DFT results

Task: estimate the r2SCAN result for NaTbP4O12 (space group P2_1/c, no. 14) (remark: 4f levels left out).
Answer: hull distance 0.0 meV atom⁻¹ and density 3.64 g/cm^3

Task: estimate the r2SCAN result for Sc3RuZn8 (space group P3m1, no. 156).
Answer: absorption cross section per unit volume of a small sphere in water from 400 to 700 nm 14 μm²/μm³ and absorption cross section per unit volume of a small sphere in water from 700 to 1350 nm 5.4 μm²/μm³

Task: estimate the r2SCAN result for Li2AlO(BO3) (space group P2_1/c, no. 14) (at a temperature of 300 K).
Answer: κL along a 6.2 W m⁻¹ K⁻¹, lattice contribution to the b-axis thermal conductivity 9.8 W m⁻¹ K⁻¹ and κL along c 7.3 W m⁻¹ K⁻¹

Q: What does r2SCAN give for TiAgAu4 (space group Pmmm)?
A: The electron occupation of the 3d subshell per titanium atom is 2.9, the Ti 3d-band center vs. EF (occupied states) is -2.09 eV, the electron occupation of the 4d subshell per silver atom is 9.9, the Ag 4d-band center vs. EF (occupied states) is -4.51 eV, the electron occupation of the 5d subshell per gold atom is 9.7 and the Au 5d-band center vs. EF (occupied states) is -4.68 eV.